Simulation summary

We ran rVV10 on the neutral point defect Va_V in NiV2F12 [P-1] (45-atom supercell) and found that its largest local spin magnetic moment μ_spin is 1.898 μB.

When C14H14S2 [P21] is calculated with r2SCAN+rVV10, the 2p orbital population per C atom (occupied states) is 3.1, the barycentre of the filled part of the C 2p band referenced to the valence band edge E_v is -5.04 eV, the 1s orbital population per H atom (occupied states) is 0.7, the barycentre of the filled part of the H 1s band referenced to the valence band edge E_v is -5.30 eV, the 3p orbital population per S atom (occupied states) is 4.1 and the barycentre of the filled part of the S 3p band referenced to the valence band edge E_v is -3.27 eV.